formula, space group, functional, result, experimental value
epsilon-Ti₂N, -, r²SCAN, G 123 GPa; elastic modulus (E) 310 GPa; Poisson's ratio (μ) 0.26; mass per unit volume 4.95 g/cm3; bulk modulus 216 GPa; universal anisotropy 1.2, density = 4.913 g/cm³ (X-ray density)
GeSi₇, Pbam, r2SCAN+rVV10, G 61 GPa; elastic modulus (E) 150 GPa, -
Nb₈Rh₂₃Pt, P4/mmm, r²SCAN, G 159 GPa; elastic modulus (E) 399 GPa, -
Mg₄Hf₃Zr₉C₃N₁₃, R3m, r²SCAN, G 183 GPa; elastic modulus (E) 437 GPa, -
Y₂FeCrO₆, P2₁/c, r2SCAN+U, G 97 GPa; elastic modulus (E) 251 GPa, -
Sc₄BSe₃, Cmmm, r²SCAN, G 62.7 GPa; elastic modulus (E) 153 GPa; Poisson's ratio (μ) 0.22; mass per unit volume 4.63 g/cm3; bulk modulus 90.9 GPa; universal anisotropy 0.13, -
Mg₃Ni₄As₄, Immm, r²SCAN, G 42.0 GPa; elastic modulus (E) 112 GPa; Poisson's ratio (μ) 0.34; mass per unit volume 6.18 g/cm3; bulk modulus 116 GPa; universal anisotropy 0.88, -
TaZn₃, Pm3̄m, r²SCAN, G 83.4 GPa; elastic modulus (E) 210 GPa; Poisson's ratio (μ) 0.26; mass per unit volume 10.7 g/cm3; bulk modulus 146 GPa; universal anisotropy 0.35, -
La₃Mg₇Tl₄, C2/m, r²SCAN, G 30 GPa; elastic modulus (E) 74 GPa, -
Sb4O2S3, P-1, r2SCAN+rVV10, G 9.8 GPa; elastic modulus (E) 25.1 GPa; Poisson's ratio (μ) 0.28; mass per unit volume 4.75 g/cm3; bulk modulus 15.0 GPa; universal anisotropy 4.9, -
Zr₃PdAl₃Ge₂, P6̄2m, r²SCAN, G 47.2 GPa; elastic modulus (E) 126 GPa; Poisson's ratio (μ) 0.34; mass per unit volume 6.40 g/cm3; bulk modulus 130 GPa; universal anisotropy 1.7, -
Ti₃SiN₂, P6₃/mmc, GGA-PBEsol, G 140 GPa; elastic modulus (E) 346 GPa, -
Y₃Ni₄Zn₂, Amm2, r²SCAN, G 32.3 GPa; elastic modulus (E) 87.4 GPa; Poisson's ratio (μ) 0.35; mass per unit volume 6.82 g/cm3; bulk modulus 98.3 GPa; universal anisotropy 0.40, -
NiSbSe4, P2/m, r2SCAN+rVV10, G 21.6 GPa; elastic modulus (E) 54.9 GPa; Poisson's ratio (μ) 0.27; mass per unit volume 6.01 g/cm3; bulk modulus 32.7 GPa; universal anisotropy 2.9, -
Sr₃Ga₃Al, C2/m, r²SCAN, G 23.6 GPa; elastic modulus (E) 58.6 GPa; Poisson's ratio (μ) 0.24; mass per unit volume 4.23 g/cm3; bulk modulus 37.3 GPa; universal anisotropy 0.88, -
monoclinic GaTe, C2/m, r2SCAN+rVV10, G 15 GPa; elastic modulus (E) 37 GPa, -